Calculations on NaFe₂O₄ [P1̄, no. 2] with r2SCAN+U+rVV10 yield a volume of the conventional unit cell (7 atoms) of 82.39 Å³. Calculations on W₂MnCoB₂ [Pmn2₁, no. 31] with r2SCAN yield a cell volume (Z = 2) of 124.8 Å³. Calculations on LuTaO4 [Pc] with SevenNet-0 (machine-learned potential) yield a unit-cell volume (12 atoms) of 147.9 Å³. With r2SCAN, we obtain for BAsO₃ [R3, no. 146] a cell volume (hexagonal axes) of 1437 Å³ and a number of formula units Z of 9. With r2SCAN, we obtain for LiPdH2 [R-3m] a volume of the conventional unit cell (hexagonal axes) of 101.2 Å³, a number of formula units Z of 3 and a volume per atom of 8.430 Å³. Calculations on AlAs₂O₆ [P6₃, no. 173] with r2SCAN yield a volume of the unit cell (36 atoms) of 448.2 Å³. With r2SCAN, we obtain for ScInS3 [P2/m] a volume of the conventional unit cell (10 atoms) of 279.1 Å³ and a volume per atom of 27.91 Å³. With HSE06, we obtain for MnNi5 [Cmmm] a unit-cell volume of 138.8 Å³, a number of atoms in the cell of 12 and a volume per atom of 11.56 Å³. Calculations on W₁₁B₄P₄ [P4̄m2, no. 115] with r2SCAN yield a unit cell volume of 246.2 Å³, a number of formula units Z of 1 and a volume per atom of 12.96 Å³. Calculations on LiAgCl4 [C2/c] with r2SCAN+rVV10 yield a unit cell volume (24 atoms) of 528.0 Å³. Calculations on β-NaBH₄ [P4₂/nmc, no. 137] with r2SCAN+rVV10 yield a unit cell volume (Z = 2) of 104.6 Å³ and a volume per atom of 8.720 Å³. With HSE06, we obtain for Ti₂S [P6₃/mmc, no. 194] a cell volume V of 94.25 Å³, a number of formula units Z of 2 and a volume per atom of 15.71 Å³.